First-principles data

At the DFT (r2SCAN) level, Ga6AlBN4As4 [P1] (+1.5% biaxial strain parallel to (001)) shows a longest distance from Al to its first shell of neighbours of 1.864 Å and a strain normal to the (001) plane of -0.936 %.

At the DFT (r2SCAN) level, In2Al2NP3 [Amm2] (-1.5% biaxial strain in the (001) plane) shows a longest distance from Al to its first shell of neighbours of 1.940 Å and a strain normal to the (001) plane of 1.733 %.